When trigonal NiPd7Pt4 (P-3m1) is calculated with r²SCAN, the saturation magnetisation μ_0M_s is 0.062 T and the spin polarization ratio at the Fermi level is -29 %.

We ran r2SCAN+rVV10 with HSE06 band edges on F-43m CdS(100) on Cmc21 Al4CO4(010) and found that its hole barrier from CdS into Al4CO4 is 1.15 eV and its electron barrier from Al4CO4 into CdS is -1.95 eV.

When rhombohedral LaLuMgO6Si (R3) is calculated with r2SCAN+D4, the frequency of the lowest Γ-point optical mode (negative values denote imaginary frequencies) is 108.2 cm-1, the average ε∞ is 4.069, the direction-averaged n(0) is 2.017 and the linear birefringence (e-ray index minus o-ray index) is -0.029.

We ran r²SCAN on trigonal Hf3P4Zr (P3m1) and found that its calculated Eg^SOC is 0.00 eV.

When the tetragonal CdSiAs2(101)/orthorhombic Rh2S3(100) heterointerface is calculated with r2SCAN+rVV10 with HSE06 band edges, the hole barrier from CdSiAs2 into Rh2S3 is 0.27 eV and the electron barrier from Rh2S3 into CdSiAs2 is 0.58 eV.

When amorphous SiC3N0.762 (2.196 g/cc) is calculated with r2SCAN+rVV10 (remark: a learned potential made the glass; this method failed its lab check; its conductivities tend to be low), the Allen–Feldman thermal conductivity κAF at T = 100 K is 0.402 W/(m K), the Allen–Feldman thermal conductivity κAF at T = 150 K is 0.660 W/(m K), the Allen–Feldman thermal conductivity κAF at T = 200 K is 0.872 W/(m K), the Allen–Feldman thermal conductivity κAF at T = 250 K is 1.04 W/(m K), the Allen–Feldman thermal conductivity κAF at T = 400 K is 1.34 W/(m K) and the Allen–Feldman thermal conductivity κAF at T = 500 K is 1.45 W/(m K).

We ran r2SCAN+rVV10 on orthorhombic Cu2RhZr (Pmmn) and found that its density ρ is 9.28 g/cc, its energy relative to the most stable decomposition products is 11 meV per atom, its cohesive energy (E_coh) is 5.43 eV/atom and its DOS at the Fermi level is 0.46 per eV per atom.

When tetragonal Cs2O2Pt (I4/mmm) is calculated with r2SCAN+rVV10, the distance to the convex hull is 0.0 meV per atom, the cohesive energy (E_coh) is 3.87 eV/atom, the density ρ is 6.10 g/cc and the formation enthalpy with spin-orbit coupling is -1.185 eV/atom.